According to a learned potential, harmonic, at constant volume, on a structure that the potential relaxed and DFT didn't, beryllium sulfate (BeSO4) [Pc] has a harmonic heat capacity at 298 K by a learned potential of 82.2 J/(mol K). In experiments on BeSO4 (I-4), the heat capacity is 85.69 J/(mol K) (298 K).

At the a learned potential, harmonic, at constant volume, on a structure that the potential relaxed and DFT didn't level, Au2Sc3F15 [P-1] shows a harmonic heat capacity at 298 K by a learned potential of 410 J/(mol K).

At the a learned potential, harmonic, at constant volume, on a structure that the potential relaxed and DFT didn't level, TlGe2SbSe6 [P1] (element: Tl) shows a harmonic heat capacity at 298 K by a learned potential of 237 J/(mol K).

According to a learned potential, harmonic, at constant volume, on a structure that the potential relaxed and DFT didn't, CsHg2I5 [R3] (element: Cs) has a harmonic heat capacity at 298 K by a learned potential of 196.8 J/(mol K).

At the a learned potential, harmonic, at constant volume, on a structure that the potential relaxed and DFT didn't level, Rb2Te9 [C2] shows a harmonic heat capacity at 298 K by a learned potential of 270 J/(mol K).

According to a learned potential, harmonic, at constant volume, on a structure that the potential relaxed and DFT didn't, CaMg4Ge3 [P4/mmm] (element: Ca) has a harmonic heat capacity at 298 K by a learned potential of 185.6 J/(mol K).

At the a learned potential, harmonic, at constant volume, on a structure that the potential relaxed and DFT didn't level, Ti2WAl [Fm-3m] shows a harmonic heat capacity at 298 K by a learned potential of 90.0 J/(mol K).

According to a learned potential, harmonic, at constant volume, on a structure that the potential relaxed and DFT didn't, Gd2OsH6 [Fm-3m] (element: H) has a harmonic heat capacity at 298 K by a learned potential of 111.6 J/(mol K).

According to a learned potential, harmonic, at constant volume, on a structure that the potential relaxed and DFT didn't, BaMg2P2 [I4/mmm] (element: Ba) has a harmonic heat capacity at 298 K by a learned potential of 112.5 J/(mol K).

According to a learned potential, harmonic, at constant volume, on a structure that the potential relaxed and DFT didn't, LiCaSb [P4/nmm] has a harmonic heat capacity at 298 K by a learned potential of 68.7 J/(mol K).

At the a learned potential, harmonic, at constant volume, on a structure that the potential relaxed and DFT didn't level, Ba2Cd3Al [Pmc2_1] shows a harmonic heat capacity at 298 K by a learned potential of 146.4 J/(mol K).

According to a learned potential, harmonic, at constant volume, on a structure that the potential relaxed and DFT didn't, sodium germanate (Na2GeO3) [Cmc2_1] (element: Na) has a harmonic heat capacity at 298 K by a learned potential of 116.4 J/(mol K).